Calculated properties

- CsZn2Al2 (space group No. 139): PBEsol unit-cell volume 238.1 Å³, number of formula units Z 2, volume per atom 23.81 Å³
- VIr3 (space group No. 194): PBEsol unit-cell volume (8 atoms) 108.9 Å³
- MgRuPtGa (space group No. 216): r2SCAN unit-cell volume (16 atoms) 227.8 Å³
- B33 HfPt (space group No. 63): r2SCAN unit-cell volume 149.3 Å³, number of atoms in the cell 8
- PdAlSb (space group No. 216): SevenNet-l3i5 (machine-learned potential) unit-cell volume 240.4 Å³, number of atoms in the cell 12
- Ra2CrNpO6 (space group No. 225): r²SCAN+U unit-cell volume (Z = 4) 592.8 Å³
- CuZnGaS3 (space group No. 20): r2SCAN unit-cell volume 453.6 Å³, number of formula units Z 4, volume per atom 18.90 Å³
- Sc4Ir3Pt (space group R-3m): r2SCAN unit-cell volume (hexagonal axes, Z = 3) 404.9 Å³